Calculations on ZnHf2N3 (R3m) with DFT (r2SCAN) yield a unit cell volume (hexagonal axes) of 214.6 Å³ and a number of atoms in the cell of 18.
Calculations on rhombohedral bismuth antimonide (R3m) with PET-OMat-S (machine-learned potential) yield a unit cell volume (hexagonal axes, Z = 3) of 205.7 Å³ and a volume per atom of 34.28 Å³.
Calculations on orthorhombic AgCuAl (Ama2) with DFT (r2SCAN) yield a unit cell volume (Z = 4) of 172.5 Å³.
With optB88-vdW, we obtain for orthorhombic Ag₂TiSe₃ (Imm2) a unit cell volume (Z = 2) of 315.3 Å³.
Calculations on rhombohedral HgBe₄SSe₄ (R3m) with DFT (r2SCAN) yield a unit cell volume (hexagonal axes, 30 atoms) of 560.3 Å³ and a volume per atom of 18.68 Å³.
With DFT (r2SCAN), we obtain for CrB-type YCo (Cmcm) a unit cell volume (8 atoms) of 160.5 Å³ and a volume per atom of 20.06 Å³.
With r2SCAN+U+rVV10, we obtain for Na2Mn3Br6Cl2 (R-3m) a unit cell volume (hexagonal axes) of 1067 Å³ and a number of atoms in the cell of 39.
With revPBE, we obtain for ZnO (F-43m) a unit cell volume of 101.2 Å³, a number of formula units Z of 4 and a volume per atom of 12.65 Å³.
Calculations on rhombohedral Cs₂Cu₃O₄ (R3̄m) with r2SCAN+U+rVV10 yield a unit cell volume (hexagonal axes, Z = 3) of 477.9 Å³ and a volume per atom of 17.70 Å³.
Calculations on calcite-type indium orthoborate with CHGNet 0.3.0 (machine-learned potential) yield a unit cell volume (hexagonal axes, 30 atoms) of 328.1 Å³ and a volume per atom of 10.94 Å³.
With r2SCAN+U, we obtain for SrCd2CoF8 (P2/m) a unit cell volume of 157.2 Å³ and a number of atoms in the cell of 12.
Calculations on orthorhombic HfTa₃Si₄ (Pmm2) with PET-MAD-S 1.6 (machine-learned potential) (remark: doubtful: it relaxed to a cell whose proportions differ from the given one's by over 8%) yield a unit cell volume of 131.4 Å³, a number of atoms in the cell of 8 and a volume per atom of 16.43 Å³.